Simulation summary

Formula & Symmetry & Method & Result \\
\hline
Pt$_2$Al & I4/mmm & DFT (r2SCAN) & unit cell volume (Z = 2) 87.52 Å³ \\
Nb4Mn5Ge3 & C2/m & DFT (r2SCAN) & unit cell volume 353.0 Å³; number of atoms in the cell 24 \\
MgTaNi2 & Fm-3m & BEEF-vdW & unit-cell volume (Z = 4) 228.2 Å³ \\
LiCuZn$_4$ & Amm2 & DFT (PBEsol) & volume of the unit cell 156.2 Å³; number of formula units Z 2; volume per atom 13.02 Å³ \\
Hf$_2$Se (dihafnium selenide) & P6$_3$/mmc & HSEsol & unit cell volume (6 atoms) 122.1 Å³ \\
C5H9N2O8Sm & C2221 & r²SCAN+rVV10 & cell volume (100 atoms) 1062 Å³ \\
Y$_2$Se$_3$ (diyttrium triselenide) & Fddd & DFT (r2SCAN) & volume of the conventional unit cell (Z = 16) 2328 Å³; volume per atom 29.10 Å³ \\
MoNi$_7$ & Amm2 & hybrid DFT (HSE06) & cell volume V 175.4 Å³; number of formula units Z 2; volume per atom 10.96 Å³ \\
Ni4Au2Ag3 & C2/m & MACE-MPA-0 (machine-learned potential) & cell volume V 266.7 Å³; number of atoms in the cell 18 \\
TaZn$_2$Si & P4/mmm & optB88-vdW & cell volume V (Z = 1) 59.95 Å³ \\
KNa$_2$Au$_3$SbP & R3m & PET-OMAD-S (machine-learned potential) & volume of the unit cell (hexagonal axes, 24 atoms) 581.8 Å³ \\
Au$_3$Ag$_2$Sn & R32 & HSEsol+SOC & unit cell volume (hexagonal axes) 315.7 Å³; number of formula units Z 3 \\
LiLuSTe & P3m1 & PET-OMAD-S+D3(BJ) (machine-learned potential) & cell volume (4 atoms) 95.03 Å³; volume per atom 23.76 Å³ \\
Fe6CoPd & Amm2 & DFT (PBEsol) & unit-cell volume 187.4 Å³; number of formula units Z 2 \\
HfNbC & Pmn2$_1$ & DFT (PBEsol) & volume of the unit cell (6 atoms) 89.16 Å³ \\
CeMgInBr$_6$ & P$\bar{3}$1c & r²SCAN+U & unit-cell volume (18 atoms) 648.4 Å³ \\